Q: What does PET-MAD-S 1.6 (machine-learned potential) give for Ti3P (Pm-3n)?
A: The formation energy is -0.7 eV per atom.

Task: estimate the MACE-MPA-0 (machine-learned potential) result for PdNi7 (P-6m2).
Answer: formation energy 0.0 eV per atom

Q: What does r2SCAN meta-GGA give for ZrAgGaAl (Pmmm)?
A: The formation energy is -0.4 eV per atom.

Q: What does r2SCAN meta-GGA give for TiCr6Mn2 (C2/m)?
A: The formation energy is 0.0 eV per atom.

Task: estimate the r2SCAN meta-GGA result for Cs2Rb2NaLi3S4 (Fmm2).
Answer: formation energy -1.4 eV per atom

Task: estimate the MACE-MPA-0 (machine-learned potential) result for chromium sulfide bromide (Pmmn) (remark: doubtful: it includes the strain energy of another functional's geometry).
Answer: formation energy -0.8 eV per atom

Task: estimate the DFT-LDA result for PdCo3 (P-6m2) (remark: doubtful: it includes the strain energy of another functional's geometry).
Answer: formation energy 0.1 eV per atom

Q: What does MACE-MPA-0 (machine-learned potential) give for CsGaCdCl6 (P312)?
A: The formation energy is -1.5 eV per atom.

Q: What does r2SCAN meta-GGA give for ScTlCu2O4 (P-3m1) (superlattice, 1/1 stacking)?
A: The formation energy is -1.6 eV per atom.

Q: What does r2SCAN meta-GGA give for Cs2PdHg2H4 (I4/mmm)?
A: The formation energy is -0.2 eV per atom.

Q: What does HSE06 hybrid DFT give for Ti6CoCu (I4/mmm)?
A: The formation energy is 0.0 eV per atom.

Q: What does PET-OMat-S (machine-learned potential) give for Eu4PtPd (C2/m)?
A: The formation energy is -0.6 eV per atom.

Q: What does HSE06 hybrid DFT give for Sc3Pt4Zn2 (C2/m)?
A: The formation energy is -1.1 eV per atom.

Q: What does r2SCAN meta-GGA give for Zr2TiNi4Sb4 (Pm)?
A: The formation energy is -0.6 eV per atom.

Q: What does r2SCAN meta-GGA give for InB3O6 (C2)?
A: The formation energy is -2.4 eV per atom.

As measured, Ga2Se3 (phase not stated) has a formation enthalpy of -405.85 kJ/mol (298 K).
Q: What does HSEsol give for monoclinic gallium(III) selenide?
A: The formation energy is -0.7 eV per atom.